DFT results

Within SevenNet-0+D3(BJ) (machine-learned potential), GaAlO3 in R3c, No. 161 is found to have a volume of the conventional unit cell (hexagonal axes, 30 atoms) of 275.6 Å³.